Computed values

HfTaB3 (Cmcm, #63); r²SCAN; Ta NQCC (absolute value): 939 MHz; highest nuclear quadrupole resonance frequency of tantalum: 201 MHz
GaSbTe3 (P21/m, #11); r2SCAN+rVV10; Sb NQCC (absolute value): 30.2 MHz; highest nuclear quadrupole resonance frequency of antimony: 7.99 MHz
Ba4MgGe2N6 (Fddd, #70); r²SCAN; Ge NQCC (absolute value): 37.8 MHz; highest nuclear quadrupole resonance frequency of germanium: 6.19 MHz
TaNi4B2 (Cmmm, #65); r²SCAN; B NQCC (absolute value): 0.310 MHz; highest nuclear quadrupole resonance frequency of boron: 0.155 MHz
LiMn(CO3)(SO4) (P21, #4); r2SCAN+U; Mn NQCC (absolute value): 29.5 MHz; highest nuclear quadrupole resonance frequency of manganese: 7.93 MHz; EFG tensor eigenvalue V_zz for C: 2.75 ×10²¹ V/m²; quadrupole asymmetry parameter for carbon: 0.63; EFG tensor eigenvalue V_zz for S: -2.61 ×10²¹ V/m²; quadrupole asymmetry parameter for sulfur: 0.60
PrNiGe (Pnma, #62); r²SCAN; Ge NQCC (absolute value): 21.2 MHz; highest nuclear quadrupole resonance frequency of germanium: 3.49 MHz
BaAuGe2 (Cmcm); r²SCAN; Ge NQCC (absolute value): 22.9 MHz; highest nuclear quadrupole resonance frequency of germanium: 3.69 MHz
C14H8Br2S2 (C2/c); r2SCAN+rVV10; Br NQCC (absolute value): 550 MHz; highest nuclear quadrupole resonance frequency of bromine: 275 MHz
SrCaAgZn (Amm2, #38); r²SCAN; Zn NQCC (absolute value): 8.53 MHz; highest nuclear quadrupole resonance frequency of zinc: 2.38 MHz
NaCuMnCl5 (C2/c); r2SCAN+U+rVV10; Cu NQCC (absolute value): 68.4 MHz; highest nuclear quadrupole resonance frequency of copper: 34.3 MHz; EFG tensor eigenvalue V_zz for Mn: -7.65 ×10²¹ V/m²; quadrupole asymmetry parameter for manganese: 0.51; Mn NQCC (absolute value): 61.0 MHz; highest nuclear quadrupole resonance frequency of manganese: 17.5 MHz
Na2MgPb (P63/mmc, #194); r²SCAN; Mg NQCC (absolute value): 12.5 MHz; highest nuclear quadrupole resonance frequency of magnesium: 3.76 MHz; EFG tensor eigenvalue V_zz for Pb: 7.65 ×10²¹ V/m²; quadrupole asymmetry parameter for lead: 0.00
double perovskite Dy2NiMnO6; r2SCAN+U; Mn NQCC (absolute value): 10.5 MHz; highest nuclear quadrupole resonance frequency of manganese: 3.03 MHz
Ti2NiCu (P4/mmm, #123); r²SCAN; Ni NQCC (absolute value): 3.61 MHz; highest nuclear quadrupole resonance frequency of nickel: 1.81 MHz; EFG tensor eigenvalue V_zz for Cu: 1.66 ×10²¹ V/m²; quadrupole asymmetry parameter for copper: 0.00; Cu NQCC (absolute value): 8.81 MHz; highest nuclear quadrupole resonance frequency of copper: 4.40 MHz
LaAuAs (P3m1, #156); r²SCAN; As NQCC (absolute value): 80.1 MHz; highest nuclear quadrupole resonance frequency of arsenic: 40.0 MHz
Mg14CrAl (Amm2, #38); r²SCAN; Al NQCC (absolute value): 1.40 MHz; highest nuclear quadrupole resonance frequency of aluminum: 0.410 MHz
Ag6TaNbTe8 (P-4m2, #115); r2SCAN+rVV10; Nb NQCC (absolute value): 0.391 MHz; highest nuclear quadrupole resonance frequency of niobium: 0.065 MHz
Na2MgHf2Te6 (C2/m, #12); r2SCAN+rVV10; Mg NQCC (absolute value): 1.69 MHz; highest nuclear quadrupole resonance frequency of magnesium: 0.489 MHz; EFG tensor eigenvalue V_zz for Hf: -4.65 ×10²¹ V/m²; quadrupole asymmetry parameter for hafnium: 0.32; Hf NQCC (absolute value): 379 MHz; highest nuclear quadrupole resonance frequency of hafnium: 80.3 MHz
RbMgPuBr6 (P-31c, #163); r2SCAN+U; Mg NQCC (absolute value): 0.512 MHz; highest nuclear quadrupole resonance frequency of magnesium: 0.148 MHz; EFG tensor eigenvalue V_zz for Br: -10.7 ×10²¹ V/m²; quadrupole asymmetry parameter for bromine: 0.28; Br NQCC (absolute value): 79.7 MHz; highest nuclear quadrupole resonance frequency of bromine: 40.4 MHz
La2InAlO6 (P21/c, #14); r²SCAN; In NQCC (absolute value): 21.9 MHz; highest nuclear quadrupole resonance frequency of indium: 3.49 MHz; EFG tensor eigenvalue V_zz for Al: -0.26 ×10²¹ V/m²; quadrupole asymmetry parameter for aluminum: 0.26; Al NQCC (absolute value): 0.925 MHz; highest nuclear quadrupole resonance frequency of aluminum: 0.274 MHz
TiCuSiAs (P4/nmm, #129); r²SCAN; Cu NQCC (absolute value): 13.0 MHz; highest nuclear quadrupole resonance frequency of copper: 6.52 MHz; EFG tensor eigenvalue V_zz for Si: -3.70 ×10²¹ V/m²; quadrupole asymmetry parameter for silicon: 0.00; EFG tensor eigenvalue V_zz for As: 11.8 ×10²¹ V/m²; quadrupole asymmetry parameter for arsenic: 0.00
BaCaVO(PO4)2 (P21/c, #14); r2SCAN+U; Ca NQCC (absolute value): 1.71 MHz; highest nuclear quadrupole resonance frequency of calcium: 0.340 MHz; EFG tensor eigenvalue V_zz for V: 6.25 ×10²¹ V/m²; quadrupole asymmetry parameter for vanadium: 0.15; V NQCC (absolute value): 7.86 MHz; highest nuclear quadrupole resonance frequency of vanadium: 1.68 MHz
MgPd2Zn2 (C2/m, #12); r²SCAN; Pd NQCC (absolute value): 111 MHz; highest nuclear quadrupole resonance frequency of palladium: 33.3 MHz; EFG tensor eigenvalue V_zz for Zn: 0.80 ×10²¹ V/m²; quadrupole asymmetry parameter for zinc: 0.83; Zn NQCC (absolute value): 2.35 MHz; highest nuclear quadrupole resonance frequency of zinc: 0.638 MHz
Cr2UO6 (P-31m, #162); r2SCAN+U; O NQCC (absolute value): 3.16 MHz; highest nuclear quadrupole resonance frequency of oxygen: 0.908 MHz
BaPd3In2 (Cmcm, #63); r²SCAN; In NQCC (absolute value): 93.4 MHz; highest nuclear quadrupole resonance frequency of indium: 15.4 MHz